VMnLa2S6 [P2_1/c] by r2SCAN → electrons per atom (filled shells, La 5d) 1.8, electrons per atom (filled shells, La 4f) 0.2, band centre from the Fermi level (filled shells, La 4f) -2.00 eV, electrons per atom (filled shells, Mn 3d) 5.2, band centre from the Fermi level (filled shells, Mn 3d) -3.45 eV, electrons per atom (filled shells, V 3d) 3.6
W3Ni3C [Fd-3m] by r2SCAN → electrons per atom (filled shells, W 5d) 4.9, band centre from the Fermi level (filled shells, W 5d) -3.36 eV, electrons per atom (filled shells, Ni 3d) 8.7, band centre from the Fermi level (filled shells, Ni 3d) -2.38 eV, electrons per atom (filled shells, C 2p) 3.4, band centre from the Fermi level (filled shells, C 2p) -5.23 eV
Ca4SbS2 [Cmcm] by r²SCAN+rVV10 → electrons per atom (filled shells, Sb 5s) 1.8, band centre from the valence band top (filled shells, Sb 5s) -8.91 eV, electrons per atom (filled shells, Sb 5p) 5.0, band centre from the valence band top (filled shells, Sb 5p) -2.00 eV, electrons per atom (filled shells, S 3p) 5.4, band centre from the valence band top (filled shells, S 3p) -4.11 eV
BiSnMgLa [Pmmm] by r²SCAN+rVV10 → electrons per atom (filled shells, La 5d) 2.5, band centre from the Fermi level (filled shells, La 5d) -2.44 eV, electrons per atom (filled shells, La 4f) 0.2, band centre from the Fermi level (filled shells, La 4f) -1.17 eV, electrons per atom (filled shells, Sn 5s) 1.6, band centre from the Fermi level (filled shells, Sn 5s) -7.17 eV
W2Gd2O9 [P2_1/c] by r2SCAN → electrons per atom (filled shells, Gd 5d) 1.1, band centre from the valence band top (filled shells, Gd 5d) -3.05 eV, electrons per atom (filled shells, Gd 4f) 7.1, band centre from the valence band top (filled shells, Gd 4f) -2.56 eV, electrons per atom (filled shells, W 5d) 3.0, band centre from the valence band top (filled shells, W 5d) -4.26 eV
C7H7Cl2NO2S [P-1] by r²SCAN+rVV10 → electrons per atom (filled shells, C 2p) 2.8, band centre from the valence band top (filled shells, C 2p) -5.13 eV, electrons per atom (filled shells, H 1s) 0.6, band centre from the valence band top (filled shells, H 1s) -6.21 eV, electrons per atom (filled shells, O 2p) 4.8, band centre from the valence band top (filled shells, O 2p) -3.89 eV
Pt5NbMg4 [P4/mmm] by r2SCAN → electrons per atom (filled shells, Nb 4d) 4.2, band centre from the Fermi level (filled shells, Nb 4d) -2.67 eV, electrons per atom (filled shells, Pt 5d) 9.3, band centre from the Fermi level (filled shells, Pt 5d) -3.49 eV
Fe3Tb2Si5 [P4/mnc] by r2SCAN → electrons per atom (filled shells, Tb 5d) 2.5, band centre from the Fermi level (filled shells, Tb 5d) -3.11 eV, electrons per atom (filled shells, Fe 3d) 7.1, band centre from the Fermi level (filled shells, Fe 3d) -1.90 eV, electrons per atom (filled shells, Si 3p) 2.8, band centre from the Fermi level (filled shells, Si 3p) -3.97 eV
C4H5N3O4S [P2_1/c] by r²SCAN+rVV10 → electrons per atom (filled shells, N 2p) 3.6, band centre from the valence band top (filled shells, N 2p) -5.55 eV, electrons per atom (filled shells, S 3p) 3.8, band centre from the valence band top (filled shells, S 3p) -3.76 eV
C11H10O2 [P-1] by r²SCAN+rVV10 → electrons per atom (filled shells, C 2p) 2.7, band centre from the valence band top (filled shells, C 2p) -5.00 eV, electrons per atom (filled shells, H 1s) 0.7, band centre from the valence band top (filled shells, H 1s) -5.35 eV, electrons per atom (filled shells, O 2p) 4.5, band centre from the valence band top (filled shells, O 2p) -4.40 eV
Sn2UF8 [C2/m] by r²SCAN+rVV10 → electrons per atom (filled shells, U 6d) 1.1, band centre from the valence band top (filled shells, U 6d) -6.51 eV, electrons per atom (filled shells, U 5f) 2.7, band centre from the valence band top (filled shells, U 5f) -1.17 eV, electrons per atom (filled shells, Sn 5s) 1.8, band centre from the valence band top (filled shells, Sn 5s) -4.55 eV
Cd4Te4O14 [P-1] by r2SCAN → electrons per atom (filled shells, Cd 4d) 9.9, band centre from the valence band top (filled shells, Cd 4d) -6.05 eV, electrons per atom (filled shells, Te 5s) 1.0, band centre from the valence band top (filled shells, Te 5s) -8.69 eV, electrons per atom (filled shells, Te 5p) 1.6, band centre from the valence band top (filled shells, Te 5p) -4.69 eV